First-principles data

Calculations on an As dopant on a Se site (As_Se) in dzharkenite (FeSe₂) with r2SCAN with HSE06 band edges yield a (0/-) CTL above the VBM of 1.48 eV and a (0/-) CTL below the CBM of 0.10 eV.
Calculations on Mn₂MoO₆ (space group P4₂/mnm, tetragonal) with r2SCAN+U yield a net magnetic moment μ of 0.89 μ_B/atom.